Computed values

rhombohedral Sr-Ca-Pd compound SrCa$_8$Pd$_6$ [R$\bar{3}$] was studied in PET-OMat-S (machine-learned potential), where its unit cell volume (hexagonal axes, Z = 3) equals 1228 Å³.

Within DFT-r2SCAN, Ca3ReN3 [P63/m] is found to have a unit cell volume (Z = 2) of 239.3 Å³.

Within PW91, Na2Hg2CS [P-6m2] is found to have a unit cell volume of 135.6 Å³ and a number of formula units Z of 1.

Within MS2, cubic Cu$_3$PS$_4$ [P$\bar{4}$3m] is found to have a unit cell volume of 138.3 Å³ and a number of atoms in the cell of 8.

tetragonal ZrCuSiAs [P4/nmm] was studied in r2SCAN+rVV10, where its unit cell volume equals 128.1 Å³ and its number of atoms in the cell equals 8.

Within r2SCAN+rVV10, (AsH3)(H2S)7(As4S4)4 [P1] is found to have a unit cell volume (57 atoms) of 1192 Å³.

cubic Zr-Au-In compound ZrAuIn [F$\bar{4}$3m] was studied in WC, where its unit cell volume (Z = 4) equals 265.0 Å³.

rhombohedral BaSiF [R$\bar{3}$m] was studied in SevenNet-l3i5 (machine-learned potential), where its unit cell volume (hexagonal axes) equals 424.9 Å³, its number of formula units Z equals 6 and its volume per atom equals 23.60 Å³.

Within DFT-PBEsol, rhombohedral YOF [R-3m] is found to have a unit cell volume (hexagonal axes, Z = 6) of 231.9 Å³.

Within BLYP, tetragonal lead mercury sulfide (Pb$_3$HgS$_4$) [P4/mmm] is found to have a unit cell volume of 224.7 Å³ and a number of atoms in the cell of 8.

monoclinic In$_5$Ga$_3$P$_3$Sb$_5$ [Pm] was studied in SevenNet-l3i5 (machine-learned potential), where its unit cell volume (16 atoms) equals 481.9 Å³ and its volume per atom equals 30.12 Å³.

monoclinic Au$_2$HgSiS$_3$Se [Cm] was studied in r2SCAN+D3(BJ)-ATM (remark: doubtful: it relaxed to a cell whose proportions differ from the given one's by over 8%), where its unit cell volume equals 367.8 Å³, its number of formula units Z equals 2 and its volume per atom equals 22.99 Å³.

tetragonal copper indium bromide (CuInBr$_4$) [I$\bar{4}$] was studied in DFT-HSE06 (remark: doubtful: two programs disagree under PBEsol), where its unit cell volume (12 atoms) equals 421.6 Å³ and its volume per atom equals 35.14 Å³.

monoclinic ordered Rb$_{0.5}$K$_{0.5}$O [C2/c] was studied in SCAN+rVV10, where its unit cell volume (16 atoms) equals 321.2 Å³ and its volume per atom equals 20.07 Å³.

Within DFT-HSE06, MgSiO3 [Ibam] is found to have a unit cell volume of 558.6 Å³ and a number of atoms in the cell of 40.

Within r2SCAN+U+rVV10, orthorhombic manganese niobium fluoride (MnNbF$_8$) [Cmmm] is found to have a unit cell volume of 245.6 Å³ and a number of formula units Z of 2.